Simulation summary

Sr2NdTaO6 (P21/c); r²SCAN; volume of the unit cell: 295.8 Å³; number of atoms in the cell: 20
Cs₄SnTe₃ (R3m); r2SCAN+rVV10; unit cell volume (hexagonal axes, 24 atoms): 1365 Å³; volume per atom: 56.88 Å³
LiSr₄Nb₃O₁₂ (Im3̄m); r²SCAN; cell volume V: 521.1 Å³; number of atoms in the cell: 40
SrMg2Sn2 (P4/nmm); r2SCAN+rVV10; unit-cell volume (10 atoms): 275.7 Å³
Mg₂AlB₂ (P6̄m2); r²SCAN; unit cell volume (10 atoms): 135.1 Å³
PbGaF₇ (P2₁); r²SCAN; unit cell volume: 225.9 Å³; number of formula units Z: 2
Sr3SiO (Pnma); MACE-MPA-0 (machine-learned potential); cell volume V: 512.8 Å³; number of formula units Z: 4
SiGe (P6̄m2); r²SCAN; volume of the conventional unit cell: 85.23 Å³; number of formula units Z: 2
Mo2NbIr (P42/mmc); SevenNet-l3i5 (machine-learned potential); unit cell volume (8 atoms): 129.5 Å³; volume per atom: 16.19 Å³
C₂₈H₂₈N₂Ni₂O₁₄ (P1̄); r2SCAN+rVV10; unit cell volume (Z = 1): 667.5 Å³
Pb₂Zn₂Se₃Te (Pm); GGA-PBEsol; volume of the conventional unit cell: 223.6 Å³; number of formula units Z: 1
ordered Mg₀.₅Zn₀.₅O (Pmn2₁); PET-MAD-S 1.6 (machine-learned potential); unit-cell volume: 98.46 Å³; number of atoms in the cell: 8